- HgAl5Nb6Hf3 [Cmmm, No. 65], near pair: r²SCAN+SOC density of states within about 0.4 eV of the Fermi energy 0.711 states/eV per atom
- Cu2RuSc8 [P-1, No. 2]: PBEsol density of states within about 0.4 eV of the Fermi energy 0.842 states/eV per atom
- Nb3SeO8 [C2/m, No. 12]: HSE06+D3(BJ) density of states within about 0.4 eV of the Fermi energy 0.322 states/eV per atom
- AlCa2F8 [C2/m, No. 12], applied [100]–[010] shear of +1.5%: optB88-vdW density of states within about 0.4 eV of the Fermi energy 1.059 states/eV per atom
- LuIrAl [P-62m], Sn substituting for Al, 16.7% Sn: PBEsol density of states within about 0.4 eV of the Fermi energy 0.595 states/eV per atom
- WIr5 [Cmmm]: OFR2 density of states within about 0.4 eV of the Fermi energy 0.649 states/eV per atom
- RhW [Pmma, No. 51]: r²SCAN+SOC density of states within about 0.4 eV of the Fermi energy 0.551 states/eV per atom
- In2Sr4C [I41/amd, No. 141]: AM05 density of states within about 0.4 eV of the Fermi energy 0.934 states/eV per atom
- LiPd2 [Fd-3m]: r²SCAN density of states within about 0.4 eV of the Fermi energy 0.425 states/eV per atom
- Sn2GaAu2 [Cmc21, No. 36], In-on-Ga substitution, 1 of 6 replaced: r²SCAN+D3(BJ) density of states within about 0.4 eV of the Fermi energy 0.271 states/eV per atom
- Al2In2La [I4/mmm, No. 139]: HSE06 density of states within about 0.4 eV of the Fermi energy 0.419 states/eV per atom, maximum phonon frequency at Γ (simulation cell) 255.1 cm-1
- Sr2FeReO6 [I4/m], K substituting for Sr, 1 in 6: r²SCAN+rVV10 (remark: doubtful) density of states within about 0.4 eV of the Fermi energy 0.215 states/eV per atom, electron spin polarization in an energy window around E_F -98.09 %, total spin magnetic moment of the cell 10 μ_B, largest local magnetic moment (spin contribution) 3.852 μ_B
- MnFeAs [F-43m], Mo substituting for Mn, 1 in 8: GAM (remark: doubtful) density of states within about 0.4 eV of the Fermi energy 0.718 states/eV per atom, electron spin polarization in an energy window around E_F 89.51 %, total spin magnetic moment of the cell 15 μ_B, largest local magnetic moment (spin contribution) 3.675 μ_B
- Sn4Zn [C2/c, No. 15]: optPBE-vdW density of states within about 0.4 eV of the Fermi energy 0.478 states/eV per atom
- ZnPtRhTi [I-4m2, No. 119]: PBEsol density of states within about 0.4 eV of the Fermi energy 0.589 states/eV per atom, maximum phonon frequency at Γ (simulation cell) 281.1 cm-1
- ordered ZrSi2.5Ge1.5C2 [R3m, No. 160], pressurized to 1 GPa: GFN1-xTB (tight binding) density of states within about 0.4 eV of the Fermi energy 0.592 states/eV per atom
- Hf3Si2 [P4/mbm]: PBEsol density of states within about 0.4 eV of the Fermi energy 0.663 states/eV per atom
- W3MoGe2Si6 [Pm], +3% uniaxial strain along [010], other dimensions held: AM05 density of states within about 0.4 eV of the Fermi energy 0.164 states/eV per atom
- CuNi [C2/m, No. 12]: AM05 density of states within about 0.4 eV of the Fermi energy 1.190 states/eV per atom
- C6H12AgN2O8 [P-1, No. 2], +2.4% equibiaxial strain in (001), other strain components zero: r²SCAN+D3(BJ)-ATM density of states within about 0.4 eV of the Fermi energy 0.097 states/eV per atom
- BaCoGa4 [Pmma], neutral Ga-on-Co antisite, 24-atom cell: optB88-vdW density of states within about 0.4 eV of the Fermi energy 0.386 states/eV per atom
- Sn2Mg5 [C2/c, No. 15], neutral Mg vacancy (11-fold site), simulation box of 28 atoms: PBEsol density of states within about 0.4 eV of the Fermi energy 0.354 states/eV per atom
- InCu6O8Cl [Fm-3m, No. 225], neutral He in an interstitial position, simulation box of 32 atoms: r²SCAN density of states within about 0.4 eV of the Fermi energy 0.447 states/eV per atom
- Ir2Si [Pnma], Sn substituting for Si, 1 in 8: HSE06 density of states within about 0.4 eV of the Fermi energy 0.327 states/eV per atom
- TaSi2 [P3212, No. 153], Sr-on-Ta substitution, 1 of 9 replaced: HSE06 density of states within about 0.4 eV of the Fermi energy 0.220 states/eV per atom
- CuAu-I-type PdMn, ε_[110] = -0.75%, uniaxial: LDA density of states within about 0.4 eV of the Fermi energy 0.645 states/eV per atom, largest local magnetic moment (spin contribution) 3.469 μ_B, energy difference ΔE with respect to the unstrained lattice 0.529 meV atom⁻¹, uniaxial stress σ (positive in tension) -1.558 GPa; vs expt.: unstrained PdMn (CuAuI type, P4/mmm): ordered moment 4.4 μB (for Mn, 298 K, neutron diffraction)
- Pd2Ni5 [R-3m]: LDA density of states within about 0.4 eV of the Fermi energy 1.600 states/eV per atom, electron spin polarization in an energy window around E_F -55.03 %, largest local magnetic moment (spin contribution) 0.677 μ_B
- ordered Hf0.5Zr0.5Ni2Si2 [Cmme, No. 67], superlattice with a 2 + 2 repeat: r²SCAN density of states within about 0.4 eV of the Fermi energy 0.544 states/eV per atom
- HgInGa4Te8 [P-42m]: r²SCAN density of states within about 0.4 eV of the Fermi energy 0.345 states/eV per atom
- LaPd2O4 [I41/a], neutral La vacancy, 28-atom cell: r²SCAN density of states within about 0.4 eV of the Fermi energy 0.711 states/eV per atom
- FeTiSi [Pnma, No. 62], neutral antisite Fe on the Si sublattice, simulation box of 24 atoms: HSEsol density of states within about 0.4 eV of the Fermi energy 0.213 states/eV per atom
- Ga3ZnAu4Y2 [C222, No. 21], Pd-on-Au substitution (site 2 of 3), 1 of 12 replaced: r²SCAN+rVV10 density of states within about 0.4 eV of the Fermi energy 0.441 states/eV per atom